According to DFT (r2SCAN), rhombohedral C6 Ca1 K6 N12 Na1 Sc1 (R3m) has a magnetic moment per formula unit of 0.00 μB.
According to r²SCAN+rVV10, cubic Ag1 Bi1 Ca2 (Fm-3m) has a total magnetic moment per formula unit of 0.00 μB.
At the OFR2 level, VFe (Pm-3m) shows a total spin moment per formula unit of 0.85 μB.
At the rev-vdW-DF2 level, orthorhombic Ag1 Lu1 Pb1 S3 (Cmc2₁) shows a magnetic moment of 0.00 μB per formula unit.
At the r²SCAN+rVV10 level, tetragonal Ca1 Co2 P2 (I4/mmm) shows a magnetic moment of 1.31 μB/formula unit.
At the DFT (r2SCAN) level, Ti4CrCuGe5 (I222) shows a total spin moment per formula unit of 0.00 μB.
At the DFT (r2SCAN) level, cubic Co23 Zr6 (Fm-3m) shows a total spin moment per formula unit of 33.25 μB.
According to DFT (r2SCAN), monoclinic Cr1 La1 O6 Sr1 Ta1 (P2₁) has a magnetic moment of 0.00 μB per formula unit.
At the r²SCAN+D4 level, tetragonal As2 Ba1 Mn2 (I4/mmm) (remark: in its own antiferromagnetic order) shows a net magnetic moment of 0.00 μB/formula unit.
At the DFT (r2SCAN) level, tetragonal Ba1 Cu1 F1 Te1 (P4/nmm) shows a magnetic moment of 0.00 μB per formula unit.
According to DFT (PBE), hexagonal Ba1 Ce1 N2 (P6₃/mmc) has a total spin moment per formula unit of 0.00 μB.
At the r²SCAN+rVV10 level, rhombohedral Br6 Mg2 Ru1 (R-3) shows a magnetic moment per formula unit of 0.00 μB.
At the DFT (r2SCAN) level, L12 ScPd3 (Pm-3m) shows a net magnetic moment per formula unit of 0.00 μB.
According to r²SCAN+U, monoclinic Fe1 Mn1 O3 (C2/m) has a magnetic moment per formula unit of 0.00 μB.
According to hybrid DFT (HSE06), Cd2P3I (C2/c) has a total spin moment per formula unit of 0.00 μB.
At the DFT (r2SCAN) level, monoclinic Ca3 Ga1 N3 (P2₁/c) shows a total magnetic moment of 0.00 μB/formula unit.
According to DFT (r2SCAN), monoclinic Bi1 Ca1 Mg4 Sb3 Sr1 (P2₁/m) has a magnetic moment of 0.00 μB per formula unit.
At the DFT (r2SCAN) level, hexagonal Li1 S8 V1 W3 (P6₃/mmc) shows a magnetic moment per formula unit of 0.00 μB.
According to DFT (r2SCAN), trigonal Ba3 Ga1 O9 Pu2 (P-3m1) has a magnetic moment of 7.00 μB/formula unit.
At the DFT (r2SCAN) level, Pt2Al3Si (Cmc21) shows a total magnetic moment per formula unit of 0.00 μB.
According to DFT (r2SCAN), hexagonal B1 La3 O9 W1 (P6₃) has a total magnetic moment per formula unit of 0.00 μB.
According to DFT (r2SCAN), monoclinic B1 F4 Na1 (P2₁/m) has a total magnetic moment of 0.00 μB per formula unit.
At the DFT (r2SCAN) level, tetragonal Cr1 Mn1 Si4 (P4/mmm) shows a magnetic moment of 0.97 μB/formula unit.
According to optB86b-vdW, monoclinic Co1 Li1 Na1 O4 Sn1 (P2/m) (remark: another spin order may be lower) has a net magnetic moment of 3.01 μB per formula unit.
At the DFT (PBE) level, tetragonal As2 Eu1 V2 (I4/mmm) shows a net magnetic moment of 6.73 μB/formula unit.
According to DFT (r2SCAN), tetragonal Na1 O4 Ru1 (I4₁/a) has a magnetic moment of 0.00 μB/formula unit.
According to hybrid DFT (HSE06), rhombohedral Al12 O24 Se2 Sr7 Zn1 (R3m) has a magnetic moment per formula unit of 0.00 μB.
At the DFT (r2SCAN) level, cubic B1 Co6 Hf2 (Fm-3m) shows a magnetic moment per formula unit of 2.89 μB.
According to DFT (PBE), monoclinic Cr1 O3 V1 (C2/c) has a total spin moment of 5.0 μB per formula unit.
At the DFT (r2SCAN) level, hexagonal Sb3 Sc6 Te6 Tl2 (P6₃/mcm) shows a magnetic moment of 0.00 μB per formula unit.
At the DFT (r2SCAN) level, cubic Cd1 F6 Rb1 Sc1 (F-43m) shows a net magnetic moment per formula unit of 0.00 μB.
At the DFT (r2SCAN) level, tetragonal Co2 Cr1 Ni1 (P4/mmm) shows a magnetic moment of 0.1 μB/formula unit.